Computed values

1. ZnSn<sub>0.375</sub>Si<sub>0.625</sub>P<sub>2</sub> in I-42d, disordered solid solution: HSE06 band gap from the valence band maximum to the conduction band edge near k = (0.07, 0, 1) 1.98 eV
2. ScNb<sub>0.35</sub>Ta<sub>0.65</sub>O<sub>4</sub> in P2/c, disordered solid solution: HSE06 band gap from the valence band maximum to the conduction band edge near k = (0.49, 0.31, 0.03) 5.68 eV
3. Cu2Zn0.333Mg0.667SiSe4 in Pmn21, random alloy: HSE06 band gap from the valence band maximum to the conduction band edge near k = (0, 0, 0.4) 2.34 eV
4. (Ga<sub>0.9375</sub>Y<sub>0.0625</sub>)<sub>2</sub>Se<sub>3</sub> in Cc, disordered solid solution: HSE06 band gap from the valence band maximum to the conduction band edge near k = (0.36, 1, −0.37) 2.47 eV